Calculated properties

magnesium scandium vanadium oxide (MgScVO4) (space group No. 12) | r²SCAN+U shifted to the HSE06 gap | principal refractive index at 589 nm (axis inclined 46° to c) 1.96 | refractive index for 589 nm light polarised at an angle of 11° to the a-axis 1.96 | refractive index along the b axis at 589 nm 2.13
Ta2Se/1L-MoS2 junction | r²SCAN+rVV10 with HSE06 band edges (remark: this method failed a lab check: a barrier's change between two contacts, against spectra) | Ec − EF at the interface 0.167 eV | EF − Ev at the interface 1.91 eV
NiGeTaO6 (space group P42nm) | r²SCAN+U | Pugh's ratio B/G 2.12 | longitudinal acoustic velocity 6.79 km s⁻¹ | vt 3.65 km s⁻¹ | average elastic wave velocity vm 4.08 km s⁻¹ | Debye temperature θD 559 K | minimum lattice thermal conductivity 1.7 W m⁻¹ K⁻¹
BaZnTe2O7 (space group Ama2) | r²SCAN | C11 232 GPa | C12 53.6 GPa | C13 59.7 GPa | C22 100 GPa | C23 32.6 GPa | C33 245 GPa